Simulation summary

| compound | symmetry | functional | result | measured |
|---|---|---|---|---|
| Cu₄Ca₄Si₃ | Cmcm | r²SCAN | energy above hull (E_hull) 4 meV atom⁻¹; cohesive energy of the solid 3.84 eV atom⁻¹; density of states at the Fermi energy 0.33 per eV per atom; bare Sommerfeld coefficient 8.5 mJ/(mol K²); density 3.83 g/cm3 | - |
| Ni₂Y | P6/mmm | r²SCAN | energy above hull (E_hull) 28 meV atom⁻¹; cohesive energy of the solid 4.82 eV atom⁻¹; density of states at the Fermi energy 0.35 per eV per atom; bare Sommerfeld coefficient 2.43 mJ/(mol K²); density 6.69 g/cm3 | - |
| VTeSe4 | C2/m | r²SCAN+rVV10 | energy above hull (E_hull) 24 meV atom⁻¹; cohesive energy of the solid 3.45 eV atom⁻¹; density of states at the Fermi energy 0.18 per eV per atom; bare Sommerfeld coefficient 2.58 mJ/(mol K²); density 5.63 g/cm3; heat of formation with spin-orbit effects included -0.406 eV atom⁻¹ | - |
| Ni₆Zr₃P₅ | Pmmn | r²SCAN | energy above hull (E_hull) 46 meV atom⁻¹; cohesive energy of the solid 5.44 eV atom⁻¹; density of states at the Fermi energy 0.44 per eV per atom; bare Sommerfeld coefficient 14.6 mJ/(mol K²); density 7.03 g/cm3 | - |
| ZnPt₁₄Mo | P4/mmm | r²SCAN | energy above hull (E_hull) 20 meV atom⁻¹; cohesive energy of the solid 5.61 eV atom⁻¹; density of states at the Fermi energy 1.00 per eV per atom; bare Sommerfeld coefficient 37.6 mJ/(mol K²); density 19.83 g/cm3; heat of formation with spin-orbit effects included -0.176 eV atom⁻¹ | - |
| rammelsbergite (NiAs2) | Pnnm | r²SCAN | energy above hull (E_hull) 0.0 meV atom⁻¹; cohesive energy of the solid 3.74 eV atom⁻¹; density of states at the Fermi energy 0.39 per eV per atom; bare Sommerfeld coefficient 2.76 mJ/(mol K²); density 7.10 g/cm3 | density 6.97 g/cm³ (rammelsbergite, specific gravity of mineral) |
| Rh₂HfSc | P4/mmm | r²SCAN | energy above hull (E_hull) 23 meV atom⁻¹; cohesive energy of the solid 6.31 eV atom⁻¹; density of states at the Fermi energy 0.65 per eV per atom; bare Sommerfeld coefficient 6.16 mJ/(mol K²); density 10.53 g/cm3; heat of formation with spin-orbit effects included -0.990 eV atom⁻¹ | - |
| Np₃PbCs₃S₈ | R3̄m | r²SCAN+rVV10 | energy above hull (E_hull) 16 meV atom⁻¹; cohesive energy of the solid 4.66 eV atom⁻¹; density of states at the Fermi energy 0.30 per eV per atom; bare Sommerfeld coefficient 10.5 mJ/(mol K²); density 5.54 g/cm3; heat of formation with spin-orbit effects included -1.644 eV atom⁻¹ | - |